Computed values

According to r2SCAN meta-GGA, Ni₂SrAs₂ (#139) has a vibrational entropy S_vib at T = 50 K of 26.5 J/(mol K), a vibrational entropy S_vib at T = 100 K of 72.5 J/(mol K), a vibrational entropy S_vib at T = 200 K of 142.5 J/(mol K), a vibrational entropy S_vib at T = 298 K of 189.0 J/(mol K), a vibrational entropy S_vib at T = 600 K of 274.0 J/(mol K) and a vibrational entropy S_vib at T = 1000 K of 337.0 J/(mol K).

At the a learned potential, harmonic, at constant volume, without any electrons' part, on a structure that the potential relaxed and DFT didn't level, OsYSi (#62) shows a harmonic heat capacity at 298 K by a learned potential of 68.7 J/(mol K).